Computed values

At the SG4 level, ordered Cs$_{0.5}$Na$_{0.5}$Br (R$\bar{3}$m) (at p = 3 GPa) shows a low-frequency dielectric constant of 5.
At the r2SCAN and r2SCAN+rVV10 level, BaCaMgBi$_2$ (Cmc2$_1$) shows a low-frequency dielectric constant of 18.
According to r2SCAN+U and HSE06, ZnAlVO4 (Imma) has a low-frequency dielectric constant of 10.
According to r²SCAN, strontium tetraphosphate (P$\bar{1}$) has a low-frequency dielectric constant of 10.